First-principles data

Compound & Symmetry & Functional & Result \\
\hline
tetragonal YZr$_2$Ag & P4mm, no. 99 & r²SCAN & elastic tensor component C$_{11}$ 133 GPa; elastic tensor component C$_{12}$ 36.0 GPa; elastic tensor component C$_{13}$ 66.3 GPa; elastic tensor component C$_{33}$ 112 GPa; elastic tensor component C$_{44}$ 52.0 GPa; elastic tensor component C$_{66}$ 28.1 GPa \\
monoclinic Ag$_2$MnCr$_2$Se$_6$ & C2/m, no. 12 & r²SCAN & elastic tensor component C$_{44}$ 4.3 GPa; elastic tensor component C$_{55}$ 7.0 GPa; elastic tensor component C$_{66}$ 37.2 GPa; elastic tensor component C$_{15}$ 12.2 GPa; elastic tensor component C$_{25}$ 9.6 GPa; elastic tensor component C$_{35}$ 22.3 GPa \\
Heusler Rh$_2$MnPb & - & r²SCAN & elastic tensor component C$_{11}$ 200 GPa; elastic tensor component C$_{12}$ 151 GPa; elastic tensor component C$_{44}$ 84.5 GPa \\
hexagonal La$_3$CrAl$_3$Ge$_2$ & P-62m, no. 189 & r²SCAN & elastic tensor component C$_{11}$ 111 GPa; elastic tensor component C$_{12}$ 36.7 GPa; elastic tensor component C$_{13}$ 50.4 GPa; elastic tensor component C$_{33}$ 154 GPa; elastic tensor component C$_{44}$ 75.0 GPa \\
orthorhombic ZrCo & Pnma, no. 62 & r²SCAN & elastic tensor component C$_{11}$ 144 GPa; elastic tensor component C$_{12}$ 81.9 GPa; elastic tensor component C$_{13}$ 108 GPa; elastic tensor component C$_{22}$ 172 GPa; elastic tensor component C$_{23}$ 117 GPa; elastic tensor component C$_{33}$ 195 GPa \\
triclinic ordered Ge$_{0.4375}$Si$_{0.5625}$ & P1, no. 1 & r²SCAN & elastic tensor component C$_{45}$ -0.1 GPa; elastic tensor component C$_{46}$ 0.0 GPa; elastic tensor component C$_{56}$ 0.0 GPa \\
La6P2TeSe3 & C2/m & r²SCAN+rVV10 & elastic tensor component C$_{46}$ -11.9 GPa \\
Ta2V3Ru & R-3m & r²SCAN & elastic tensor component C$_{11}$ 347 GPa; elastic tensor component C$_{12}$ 163 GPa; elastic tensor component C$_{13}$ 182 GPa; elastic tensor component C$_{33}$ 382 GPa; elastic tensor component C$_{44}$ 101 GPa; elastic tensor component C$_{14}$ 9.8 GPa \\